DFT results

Ba₃O₁₂SrW₂Zn₂ [#160], vanadium replacing Zn, Wyck. 3a, frac. coords. 0 0 0.12 by DD-RSH-CAM (remark: further charges may be stable) → trap level E_t − E_v (2+/3+) 2.23 eV, trap depth E_c − E_t (2+/3+) 3.33 eV, trap level E_t − E_v (0/+) 4.65 eV